Simulation summary

With SevenNet-l3i5 (machine-learned potential), we obtain for orthorhombic yttrium cobalt boride YCo2B2 in Fddd, orthorhombic a softest optical mode frequency at q = 0 (negative if unstable) of 113.2 cm-1.
Calculations on hexagonal C2PSnTi4 in P-6m2, hexagonal with DFT (r2SCAN) yield a mean interband ε″ (800–2500 nm) of 31.
With DFT (r2SCAN), we obtain for MgSc2SiN4 in I-42m an incompressibility of 159 GPa.
Calculations on a random alloy of MgMoxCr1−xO4 (x = 0.5) in C2/m, monoclinic with hybrid DFT (HSE06) yield a calculated band gap including spin-orbit coupling of 3.95 eV.
Calculations on tetragonal Ti2Co4CuRh intermetallic in P4/mmm, tetragonal (at 10 GPa) with PBEsol+DMFT yield a maximum PM-phase persistent d-shell moment of 0.295 μB, a largest equal-time local magnetic moment of any d shell of 1.621 μB and a mass enhancement m*/m of 1.494.
With DFT (r2SCAN), we obtain for Ag4SnF10 in I4/m a formation enthalpy of -1.70 eV/atom.
With r2SCAN+rVV10 with HSE06 band edges, we obtain for the C2/m Al2O3 (100)/Pnma CaZrO3 (010) heterointerface a valence band discontinuity ΔE_v (positive if higher in Al2O3) of 0.14 eV and a conduction band discontinuity ΔE_c (positive if higher in Al2O3) of 1.14 eV.
Calculations on orthorhombic silver aluminum sulfide AgAlS2 in Pna21, orthorhombic with DFT (r2SCAN) yield a root-mean-square displacement of sulfur atoms along a at 298 K of 0.117 Å, a r.m.s. amplitude of vibration of sulfur parallel to the b axis at 298 K of 0.109 Å and an rms vibrational amplitude of sulfur in the c direction at 298 K of 0.108 Å.
With r2SCAN+rVV10, we obtain for Cu2CdGeTe3S in Cm (at 300 K) a median mean free path of heat-carrying phonons of 110 nm, a median group velocity v_g of the heat carriers of 1.9 km/s and a τ_median of heat-conducting phonons of 51 ps.
With optB88-vdW, we obtain for rhombohedral tantalum molybdenum nitride TaMo2N3 in R32, rhombohedral a D(E) averaged from about 0.2 eV below to about 0.2 eV above E_F of 0.541 states/eV per atom.
Calculations on triclinic copper tin fluoride CuSnF6 in P-1, triclinic with DFT (r2SCAN) yield an incompressibility of 28 GPa.
Calculations on SrLaMnTaO6 in Pc with r2SCAN+U (remark: without LO-TO splitting) yield a highest-frequency Γ mode without LO–TO splitting of 758 cm-1.
With DFT (r2SCAN), we obtain for hexagonal Sc6MnGa2 intermetallic in P-62m, hexagonal a magnetization of 0.020 T and a degree of spin polarisation at the Fermi energy of -62 %.
Experiment gives CaZrO3 (Pnma) a thermal conductivity of 4.6 W/(m K) (commercial dielectric ceramic grade). With DFT (r2SCAN), we obtain for orthorhombic calcium zirconium oxide CaZrO3 in Cmcm, orthorhombic (for T = 300 K) a κ_lat (a axis) of 12 W m-1 K-1, a b-direction phonon thermal conductivity k_ph of 3.6 W m-1 K-1 and a κ_L along c of 5.8 W m-1 K-1.
Calculations on orthorhombic F5N2Nb in Imm2, orthorhombic with r2SCAN+rVV10 yield a zz component of the Nb electric-field-gradient tensor in its principal axis system of 20.8 ×10²¹ V/m², an asymmetry parameter of the electric field gradient at Nb of 0.03, a modulus of the niobium nuclear quadrupole coupling e²Qq/h of 161 MHz, a maximum niobium nuclear quadrupole resonance (NQR) frequency of 26.9 MHz, a zz component of the N electric-field-gradient tensor in its principal axis system of -11.4 ×10²¹ V/m² and an asymmetry parameter of the electric field gradient at N of 0.01.
With DFT (r2SCAN), we obtain for tetragonal YHfRh2 intermetallic in P4/mmm, tetragonal a calculated band gap including spin-orbit coupling of 0.00 eV.
Calculations on orthorhombic Mn2Ir intermetallic in Cmcm, orthorhombic with DFT (r2SCAN) yield a Mn RMS displacement per axis at 298 K of 0.067 Å and an Ir RMS displacement per axis at 298 K of 0.061 Å.
With r2SCAN+rVV10, we obtain for the (331) surface of Tl2Nb2O7 in Fd-3m (remark: perhaps lowered by a distortion) a surface formation energy of 1.02 J/m².
Calculations on tetragonal Ca2OP2Sr2 in I4/mmm, tetragonal with derived from diffusion Monte Carlo on cohesion (with LDA's fixed nodes) and from the RPA on formation and cohesion (on r2SCAN's orbitals) yield a RPA underbinding in the cohesive energy of 0.14 eV/atom.
With DFT (r2SCAN), we obtain for cubic palladium indium gallium oxide PdIn6Ga2O8 in Fm-3m, cubic an electronic contribution to the dielectric constant of 6.62, a lattice contribution to the static dielectric constant of 8.26, a real part of the refractive index of 2.57, a n_max − n_min of 0.000, a reflectivity below the band gap of 0.194 and an electronic polarizability α_e of 39.0 Å³ per formula unit.
Calculations on tetragonal Ti2Nb3Ru5 intermetallic in P4/mmm, tetragonal (at 5 GPa) with DFT-PBEsol yield a volume of 14.6 A^3/atom.
Calculations on orthorhombic vanadium germanide VGe in Pnma, orthorhombic (spin-paired calculation) with DFT (r2SCAN) yield a density of 7.15 g/cm3, an E_coh of 4.33 eV/atom and an electronic DOS g(E_F) of 1.286 per eV per atom.
With r2SCAN+rVV10, we obtain for monoclinic BrIMg in C2/m, monoclinic an elastic constant C46 of -5.4 GPa.
With r2SCAN+rVV10 with HSE06 band edges, we obtain for the F-43m AlSb (111)B/F-43m InP (111)A heterointerface, coincidence cell 3 (remark: not checked against measurements) a valence band discontinuity ΔE_v (positive if higher in AlSb) of 0.75 eV and a conduction band discontinuity ΔE_c (positive if higher in AlSb) of 0.92 eV.
With DFT (r2SCAN), we obtain for tetragonal Ti2Ni2Al intermetallic in P42/mnm, tetragonal an energy width ΔE of the hyperbolic window of 0.00 eV and a mean interband ε″ (800–2500 nm) of 44.
Calculations on rhombohedral B9BaLiO15 in R3c, rhombohedral with DFT (r2SCAN) yield a dominant Raman mode frequency of 212 cm-1, a percentage contribution of the strongest mode to the total integrated Raman intensity of 14, a Raman efficiency of the strongest peak of 8.8 ×10⁻⁹ per cm per sr, a total Raman efficiency S_tot of 62 ×10⁻⁹ per cm per sr and an average high-frequency dielectric constant ε_∞ of 2.40.
With r2SCAN+rVV10, we obtain for monoclinic (NH4)3Zr2(SO4)F9·2H2O in C2/m, monoclinic a b-axis electron effective mass of 32 m_e and an effective mass of electrons along the crystallographic a axis of 42 m_e.
Calculations on cubic dysprosium rhodium carbide DyRh3C in Pm-3m, cubic with r2SCAN+SOC (remark: The undoped crystal's own electrons and holes change the coefficient by 10 μV/K or more up to 10²⁰ per cm³ at 300 K, up to 10²⁰ at 600 K and up to 10²¹ at 900 K, and the second set's often at heavier doping and lower temperature too. Those values, of which some even have their sign reversed, hang on the overlap, and on giving electrons and holes the same relaxation time. r2SCAN can close a real gap. In the DFT code and without spin-orbit coupling, HSE06 gives these bands no gap) yield a Seebeck coefficient at zero doping and T = 300 K of -10 μV/K, a Seebeck coefficient at zero doping and T = 600 K of -12 μV/K and a Seebeck coefficient at zero doping and T = 900 K of -7 μV/K.
Calculations on monoclinic barium lead silver oxide BaPb2Ag3O6 in C2/m, monoclinic with SOGGA yield a D(E) averaged from about 0.4 eV below to about 0.4 eV above E_F of 0.320 states/eV per atom.
Calculations on cubic As4Bi3Sb in Pm-3m, cubic with r2SCAN+rVV10 yield an interband imaginary permittivity ε″ at 3 eV of 2.5 and an interband imaginary permittivity ε″ at 5 eV of 0.53.
With DFT-PBEsol, we obtain for tetragonal AsGa5N4 in I-4m2, tetragonal (lattice parameters set to Al5N4As values) a softest optical mode frequency at q = 0 (negative if unstable) of 58.60 cm-1.
Calculations on a (110)-oriented surface of tetragonal ordered LiIn0.5Al0.5Te2 in I-4, tetragonal with the study of adsorption in HSE06 (starting from r2SCAN's structures) yield a HSE06 adsorption energy of CO of -0.34 eV.